DFT results

According to r2SCAN meta-GGA, AlAuSm [No. 62] has a ħω_p of 3.4 eV, a r.m.s. band velocity at the Fermi level of 0.40 ×10⁶ m/s, a Fermi-level density of states g(E_F) summed over spin of 0.59 per eV per atom, a λ_e-ph of 0.52, an electron-phonon coupling parameter for transport of 0.55 and a λ_tr-weighted median phonon energy of 10 meV.
According to r2SCAN meta-GGA, AuMg3Pt2 [No. 123] has a ħω_p of 6.7 eV, a r.m.s. band velocity at the Fermi level of 1.08 ×10⁶ m/s, a logarithmic moment ω_ln of the Eliashberg function of 10 meV, a coupling-weighted RMS phonon energy of 16 meV, a product λ⟨ω²⟩ of electron-phonon coupling strength and mean-square phonon energy of 59 meV² and a phonon energy at which the cumulative electron-phonon coupling λ(ω) reaches half its total of 8.5 meV.
At the r2SCAN meta-GGA level, NbPZr [No. 62] shows a ħω_p of 3.3 eV, a r.m.s. band velocity at the Fermi level of 0.40 ×10⁶ m/s, a Fermi-level density of states g(E_F) summed over spin of 0.45 per eV per atom, a λ_e-ph of 0.36, an electron-phonon coupling parameter for transport of 0.36 and a λ_tr-weighted median phonon energy of 23 meV.
At the PBEsol+SOC level, HfI3 [No. 193] shows a ħω_p of 2.3 eV, a r.m.s. band velocity at the Fermi level of 0.38 ×10⁶ m/s, a Fermi-level density of states g(E_F) summed over spin of 0.53 per eV per atom, a λ_e-ph of 0.44, an electron-phonon coupling parameter for transport of 0.70 and a λ_tr-weighted median phonon energy of 6.9 meV.